Simulation summary

| Compound | Symmetry | System | Functional | (+/0) CTL above the VBM [eV] | (+/0) CTL below the CBM [eV] | (0/−) CTL above the VBM [eV] | (0/−) CTL below the CBM [eV] | (−/2−) CTL above the VBM [eV] | (−/2−) CTL below the CBM [eV] |
|---|---|---|---|---|---|---|---|---|---|
| monoclinic Y2O3 | C2/m | La on Y's site, site 4i at 0.14 0 0.49 | r2SCAN with HSE06 band edges | 0.75 | 4.85 | 5.37 | 0.24 | 5.48 | 0.13 |